First-principles data

[DFT (LDA)] ScKTe2 (P-421m): lowest zone-center optical phonon frequency (negative if imaginary) = -80.29 1/cm
[DFT-r2SCAN] LaPtF7 (P21/c): Vzz at the La nucleus = -9.54 ×10²¹ V/m², asymmetry parameter of the electric field gradient at La = 0.49, modulus of the lanthanum nuclear quadrupole coupling e²Qq/h = 47.5 MHz, frequency of the uppermost La NQR line = 9.93 MHz
[DFT-r2SCAN] Ca4Au3 (R-3m): λ at the reflectance dip = 410 nm, reflectivity at the bottom of the spectral dip = 23 %
[r²SCAN+rVV10] MgTaSbO6 (Pna21): mass density = 6.95 g/cm3, formation energy with respect to competing phases = 49 meV/atom, cohesion energy = 5.89 eV/atom
[DFT-r2SCAN] SrCu2O3 (Cmmm), (110) surface, terminated by a half-occupied layer of O, with Cu, O and Sr beneath, from the bulk band edges: surface ionization potential = 5.62 eV
[r²SCAN+rVV10] Ag2CdSBr2 (Cmc21): hole effective mass along a = 0.64 m_e, hole eff. mass (b direction) = 3.1 m_e, m*h,∥c = 4.0 m_e
[r²SCAN+U] CaCo(PO4)2 (C2/m): incompressibility = 63 GPa
[HSE12] Ti2Rh3 (I4/mmm): density of states within about 0.2 eV of the Fermi energy = 0.530 states/eV per atom
[DFT-r2SCAN] WFeB (Pnma), without spin polarization: mass density = 13.63 g/cm3, cohesion energy = 6.47 eV/atom, density of states at the Fermi energy = 0.929 per eV per atom
[DFT-r2SCAN] Cu2AlSeS2 (Cc): theoretical bandgap = 0.00 eV
[DFT-r2SCAN] Sc5Ag4Si6 (Immm), (001) surface, ending in Sc over 2 Ag: electron work function = 2.46 eV
[r²SCAN+rVV10] C15H7NO3S (P-1): average C Bader charge = 0.04 e, average O Bader charge = -0.73 e, average N Bader charge = 0.34 e, average S Bader charge = 0.32 e
[r²SCAN+rVV10] Li5AlSi2O8 (Pc): magnetization M = 0.00 μ_B/atom
[DFT-r2SCAN] CsSi21As3 (P-31m): V/N = 22.2 Å³ per atom
[DFT-r2SCAN] AgAsSe2 (R-3m): Δa/a0 in percent at a ΔV/V0 of 1% = 0.29, percentage lattice strain Δc/c at 1% volume dilatation = 0.43
[DFT-PBEsol] chalcopyrite cadmium tin arsenide, +0.8% equibiaxial strain in (110): strain energy per atom = 1.114 meV/atom, half-trace of the in-plane stress tensor (compression negative) = 0.790 GPa
[r²SCAN+rVV10] film of Mo2N(001) on CuS2(100): W_sep = 2.28 J/m², shortest nearest-neighbour distance across the interface = 2.40 Å, contact potential difference = -1.47 eV
[DFT-r2SCAN] Y3CuGeSe7 (P63): effective longitudinal optical phonon frequency = 25 meV
[DFT-r2SCAN] ZrNi2Ge2 (P4/nmm): 4p-projected electron count per Ge site in the occupied bands = 3.1, mean energy of the filled germanium 4p states measured from the Fermi level = -4.13 eV
[DFT-r2SCAN] Sc5AgAl4 (P4/mmm): 3d-projected electron count per Sc site in the occupied bands = 1.9, mean energy of the filled scandium 3d states measured from the Fermi level = -1.87 eV, 4d-projected electron count per Ag site in the occupied bands = 9.7, mean energy of the filled silver 4d states measured from the Fermi level = -5.33 eV, 3p-projected electron count per Al site in the occupied bands = 2.4, mean energy of the filled aluminum 3p states measured from the Fermi level = -2.70 eV
[r²SCAN+U+rVV10 shifted to the HSE06 gap] In2CrF5 (C2/m): theoretical optical absorption onset relative to Eg = 0.13 eV, optical absorption edge at 10 μm⁻¹ (direct transitions only) = 3.19 eV, α_dir(589 nm) = 0.00 per μm, ideal solar cell efficiency η (thickness L = 0.5 μm, direct absorption) = 7.5 %
[DFT-r2SCAN] Sc5SnS4 (C2/m): mass density = 4.09 g/cm3, formation energy with respect to competing phases = 82 meV/atom, cohesion energy = 5.29 eV/atom, density of states at the Fermi energy = 0.47 per eV per atom
[DFT-r2SCAN] Sc12Co6Si (Im-3): N(EF) = 0.43 per eV per atom
[DFT (LDA)] ZrNi3Be2 (Cmmm), (130) surface, without spin polarization: surface energy per unit area = 2.62 J/m²